First-principles data

colquiriite-type CrCaLiF6 was studied in r2SCAN+U, where its net magnetic moment equals 3.00 μB per formula unit. Within WC, manganese monoselenide (MnSe) (space group P63/mmc) is found to have a magnetic moment of 0.00 μB/formula unit. Within PBE, the lithium nickel vanadium fluoride LiNiVF6 (space group P42nm) is found to have a net moment per formula unit of 0.00 μB. LiNa5O2Te (space group P4/mmm) was studied in PBE, where its magnetic moment equals 0.00 μB/formula unit. MgCrO2 (space group P4/mmm) was studied in LDA+SOC (remark: not the ground state), where its net magnetic moment equals 3.63 μB per formula unit. intermetallic Au4CoCuSn2 (space group I4mm) was studied in PBEsol (remark: another spin order may be lower), where its net magnetic moment equals 1.32 μB/formula unit. intermetallic VWMoCr (space group F-43m) was studied in r2SCAN, where its net magnetic moment equals 0.45 μB/formula unit. Heusler SnCo2Mn was studied in mBEEF, where its total spin moment per formula unit equals 5.29 μB. the lanthanum iron cobalt silicide La2FeCo3Si4 (space group P-4m2) was studied in r2SCAN, where its net magnetic moment equals 0.00 μB per formula unit. Within r2SCAN+rVV10, intermetallic PdAl (space group P213) is found to have a magnetic moment of 0.00 μB per formula unit. Cs2MnW3O12 (space group R-3m) was studied in PBE+U, where its total magnetic moment equals 3.01 μB/formula unit. Within r2SCAN, CaSr2TeO6 (space group C2/m) is found to have a total magnetic moment per formula unit of 0.00 μB. CoVN2 (space group R-3m) was studied in PBEsol (remark: another spin order may be lower), where its magnetic moment equals 1.53 μB per formula unit. intermetallic CrFe4Cu (space group F-43m) was studied in r2SCAN (remark: another spin order may be lower), where its net magnetic moment per formula unit equals 14.49 μB. Within HISS, intermetallic AlCoRhNi (space group Pmmm) (remark: another spin order may be lower) is found to have a net moment of 2.92 μB/formula unit. the scandium zirconium nitride Sc5Zr5N4 (space group P-3m1) was studied in PBEsol, where its net moment per formula unit equals 0.00 μB.